Simulation summary

AuBe5-type Ni₅U was studied in r²SCAN, where its unit cell volume equals 301.4 Å³, its number of formula units Z equals 4 and its volume per atom equals 12.56 Å³.
Within SevenNet-0 (machine-learned potential), potassium hexafluorouranate(IV) (P6̄2m) is found to have a volume of the unit cell of 144.6 Å³ and a number of atoms in the cell of 9.
HgBaAsH (P4/nmm) was studied in r²SCAN, where its cell volume V (Z = 2) equals 184.9 Å³ and its volume per atom equals 23.12 Å³.
Within Stillinger-Weber (force field), Cd₅STe₄ (Cm) is found to have a cell volume V of 639.9 Å³, a number of formula units Z of 2 and a volume per atom of 32.00 Å³.
BaMg₂P₂O₈ (P3̄) was studied in r²SCAN, where its cell volume V equals 199.2 Å³ and its number of atoms in the cell equals 13.
Within r²SCAN, BeRe₆B₂ (I4/mcm) is found to have a conventional cell volume (36 atoms) of 420.1 Å³ and a volume per atom of 11.67 Å³.
Y2SbTe (R-3m) was studied in SCAN, where its unit cell volume (hexagonal axes) equals 353.9 Å³, its number of formula units Z equals 3 and its volume per atom equals 29.49 Å³.
Within HSE06, VTaGe (Imma) is found to have a cell volume V (Z = 4) of 179.0 Å³.